Compound; Symmetry; Theory; Result
Bi2Te2Se; R-3m; GFN1-xTB (tight binding); "cell volume V (hexagonal axes) 426.7 Å³; number of formula units Z 3"
W2N; P-31m; DFT (PBE); cell volume V (Z = 3) 112.3 Å³
Tl4Zr3Se8; R-3m; r2SCAN+rVV10; "cell volume V (hexagonal axes) 1211 Å³; number of atoms in the cell 45; volume per atom 26.91 Å³"
AsFI2; Cm; r2SCAN+D3(BJ); "cell volume V (Z = 2) 260.7 Å³; volume per atom 32.58 Å³"
LaYO3; Ibca; HSE06 hybrid DFT; "cell volume V (80 atoms) 1320 Å³; volume per atom 16.50 Å³"
Hf2Si3Ge; Amm2; PET-OMAD-S (machine-learned potential); "cell volume V 195.6 Å³; number of atoms in the cell 12"
LiAlO2; P3m1; DFT (PBEsol); "cell volume V (Z = 1) 39.86 Å³; volume per atom 9.964 Å³"
Ru2NiAl3; P-3m1; DFT (PBEsol); cell volume V (Z = 1) 75.99 Å³
SrYO4; C2/m; r2SCAN meta-GGA; cell volume V (24 atoms) 350.6 Å³
LuTaO4; P21/c; r2SCAN meta-GGA; "cell volume V 274.3 Å³; number of formula units Z 4; volume per atom 11.43 Å³"
CsSrI3; Pm-3m; r2SCAN meta-GGA; "cell volume V 265.4 Å³; number of formula units Z 1; volume per atom 53.07 Å³"
BeAs2; P21/c; r2SCAN meta-GGA; "cell volume V 463.2 Å³; number of formula units Z 8; volume per atom 19.30 Å³"
WVS4; P-3m1; PBE+D3(BJ); "cell volume V 203.1 Å³; number of atoms in the cell 12"
Mg3ZrCd4; P4/mmm; r2SCAN+rVV10; "cell volume V 164.5 Å³; number of formula units Z 1"
RbLuS2; R-3m; revPBE+D3(BJ); "cell volume V (hexagonal axes, Z = 3) 305.7 Å³; volume per atom 25.47 Å³"
Ga4Sb3Bi; Pmm2; PET-MAD-S 1.6 (machine-learned potential); "cell volume V 237.6 Å³; number of atoms in the cell 8"
Sr3Ag4Si4; Immm; r2SCAN meta-GGA; "cell volume V (22 atoms) 501.4 Å³; volume per atom 22.79 Å³"
SrY2ZnO5; Pnma; r2SCAN meta-GGA; cell volume V (36 atoms) 483.5 Å³
defect chalcopyrite MgGa2Se4; -; r2SCAN+rVV10; "cell volume V (Z = 2) 351.3 Å³; volume per atom 25.09 Å³"
Li4SrSb2; R-3m; DFT-LDA; "cell volume V (hexagonal axes) 454.6 Å³; number of formula units Z 3; volume per atom 21.65 Å³"
CsKF2; P4/mmm; r2SCAN meta-GGA; "cell volume V 94.86 Å³; number of atoms in the cell 4"
chalcopyrite CuGaS2; I-42d; B3LYP; "cell volume V (Z = 4) 317.4 Å³; volume per atom 19.84 Å³"
TiO2-II; Pbcn; PET-OMAD-S (machine-learned potential); "cell volume V 121.5 Å³; number of formula units Z 4; volume per atom 10.13 Å³"
BaMg2Ag2In2; R-3m; r2SCAN meta-GGA; "cell volume V (hexagonal axes) 548.5 Å³; number of atoms in the cell 21"
RbKSrCaSb2; Pmm2; optB88-vdW; "cell volume V 251.9 Å³; number of formula units Z 1"
TiIrRuSn; I-4m2; r2SCAN+rVV10; "cell volume V (Z = 2) 123.5 Å³; volume per atom 15.44 Å³"
K3IBrCl; P21/m; r2SCAN+rVV10; "cell volume V 439.7 Å³; number of atoms in the cell 12; volume per atom 36.64 Å³"
marcasite-type OsP2; -; DFT (PBEsol); "cell volume V 87.58 Å³; number of atoms in the cell 6"
In4B3N2As5; R3m; PET-OMat-S (machine-learned potential); cell volume V (hexagonal axes, 42 atoms) 756.2 Å³
LiBiSe2; R-3m; DFT (PBEsol); "cell volume V (hexagonal axes, 12 atoms) 281.6 Å³; volume per atom 23.46 Å³"
Si7C; Cm; MACE-MPA-0 (machine-learned potential); cell volume V (Z = 2) 283.8 Å³
B2 ScCu; Pm-3m; AM05; cell volume V (Z = 1) 32.63 Å³